Formula  Symmetry  Method  Remark  Result
tetragonal Hf2Si(101) on cubic La2Hf2O7(110)  -  r2SCAN+rVV10 with HSE06 band edges  this method failed a lab check: a barrier's change between two metals on one substrate  Ec − EF at the interface 1.73 eV; EF − Ev at the interface 4.17 eV
Hf4Ni3Ir  Pm, #6  r2SCAN  -  atomic volume 16.6 A^3/atom